Calculated properties

When conduction-band electrons in S$_3$Ta (P2$_1$/m) is calculated with r2SCAN with spin–orbit coupling (remark: The undoped crystal's own electrons and holes change the coefficient by 10 μV/K or more up to 10¹⁹ per cm³ at 300 K, up to 10²⁰ at 600 K and up to 10²⁰ at 900 K, and the second set's often at heavier doping and lower temperature too. Those values hang on the gap, and on giving electrons and holes the same relaxation time. r2SCAN usually makes a gap too narrow. HSE06 gives these bands a gap of 0.49 eV), the thermopower at 900 K for a doping level of 1e+18 cm⁻³ is -17 μV K⁻¹, the thermopower at 900 K for a doping level of 1e+19 cm⁻³ is -27 μV K⁻¹, the thermopower at 900 K for a doping level of 1e+20 cm⁻³ is -94 μV K⁻¹ and the thermopower at 900 K for a doping level of 1e+21 cm⁻³ is -41 μV K⁻¹.
When hole carriers in BiSe$_3$Si (R$\bar{3}$) is calculated with HSE06 with spin–orbit coupling, the thermopower at 900 K for a doping level of 1e+18 cm⁻³ is 387 μV K⁻¹, the thermopower at 900 K for a doping level of 1e+19 cm⁻³ is 374 μV K⁻¹, the thermopower at 900 K for a doping level of 1e+20 cm⁻³ is 196 μV K⁻¹ and the thermopower at 900 K for a doping level of 1e+21 cm⁻³ is 76 μV K⁻¹.
When conduction-band electrons in S$_4$Tl$_3$V (I$\bar{4}$3m) is calculated with HSE06 with spin–orbit coupling, the thermopower at 900 K for a doping level of 1e+18 cm⁻³ is -799 μV K⁻¹, the thermopower at 900 K for a doping level of 1e+19 cm⁻³ is -601 μV K⁻¹, the thermopower at 900 K for a doping level of 1e+20 cm⁻³ is -404 μV K⁻¹ and the thermopower at 900 K for a doping level of 1e+21 cm⁻³ is -218 μV K⁻¹.
We ran r2SCAN with spin–orbit coupling on hole carriers in Cu$_2$S$_3$Sr$_2$ (C2/m) (remark: The undoped crystal's own electrons and holes change the coefficient by 10 μV/K or more up to 10¹⁸ per cm³ at 900 K, and the second set's often at heavier doping and lower temperature too. Those values hang on the gap, and on giving electrons and holes the same relaxation time. r2SCAN usually makes a gap too narrow. HSE06 gives these bands a gap of 1.84 eV) and found that its thermopower at 900 K for a doping level of 1e+18 cm⁻³ is 403 μV K⁻¹, its thermopower at 900 K for a doping level of 1e+19 cm⁻³ is 558 μV K⁻¹, its thermopower at 900 K for a doping level of 1e+20 cm⁻³ is 367 μV K⁻¹ and its thermopower at 900 K for a doping level of 1e+21 cm⁻³ is 177 μV K⁻¹.
We ran HSE06 with spin–orbit coupling on hole carriers in Br$_5$CsSn$_2$ (I4/mcm) and found that its thermopower at 900 K for a doping level of 1e+18 cm⁻³ is 786 μV K⁻¹, its thermopower at 900 K for a doping level of 1e+19 cm⁻³ is 588 μV K⁻¹, its thermopower at 900 K for a doping level of 1e+20 cm⁻³ is 389 μV K⁻¹ and its thermopower at 900 K for a doping level of 1e+21 cm⁻³ is 187 μV K⁻¹.
We ran HSE06 with spin–orbit coupling on conduction-band electrons in Ga$_2$Te$_5$ (Cmc2$_1$) and found that its thermopower at 900 K for a doping level of 1e+18 cm⁻³ is -609 μV K⁻¹, its thermopower at 900 K for a doping level of 1e+19 cm⁻³ is -447 μV K⁻¹, its thermopower at 900 K for a doping level of 1e+20 cm⁻³ is -250 μV K⁻¹ and its thermopower at 900 K for a doping level of 1e+21 cm⁻³ is -69 μV K⁻¹.
When conduction-band electrons in CdIn$_4$P$_4$Se (R3m) is calculated with HSE06 with spin–orbit coupling, the thermopower at 900 K for a doping level of 1e+18 cm⁻³ is -341 μV K⁻¹ and the thermopower at 900 K for a doping level of 1e+19 cm⁻³ is -162 μV K⁻¹.
We ran HSE06 with spin–orbit coupling on conduction-band electrons in Be$_2$O$_5$Sr$_3$ (P2$_1$/c) and found that its thermopower at 900 K for a doping level of 1e+18 cm⁻³ is -532 μV K⁻¹, its thermopower at 900 K for a doping level of 1e+19 cm⁻³ is -336 μV K⁻¹ and its thermopower at 900 K for a doping level of 1e+20 cm⁻³ is -155 μV K⁻¹.